crystal	symmetry	functional	remark	result
La3CBi	Pm-3m	r2SCAN+rVV10	-	net moment per formula unit 0.00 μB
RuTeF	P3m1	HSE06	another spin order may be lower	net magnetic moment per formula unit 1.00 μB
Nb<sub>2</sub>RuIr	I4/mmm	PBE	-	net moment per formula unit 0.00 μB
NaBa<sub>3</sub>PS<sub>3</sub>Br<sub>4</sub>	P6<sub>3</sub>	r2SCAN+rVV10	-	total spin moment per formula unit 0.00 μB